DFT results

At the r2SCAN level, K4Zn3PdF12 (Im-3m, #229) shows a CBM effective mass of 21.00 m₀.